Calculated properties

Y4GaAlO (space group Cmcm, no. 63) by r2SCAN meta-GGA -> CIELAB lightness 75, CIELAB red-green coordinate a* 5, b* (CIELAB color) 2, CIE 1976 a,b chroma 5